Simulation summary

crystal & symmetry & functional & result \\
\hline
Al$_4$GaPd$_4$ & R$\bar{3}$m, no. 166 & r²SCAN & conventional cell volume (hexagonal axes, 108 atoms) 1641 Å³ \\
SrCaY₄Ag₄Au₂ & Imm2, No. 44 & HSE & conventional cell volume 600.3 Å³; number of formula units Z 2; volume per atom 25.01 Å³ \\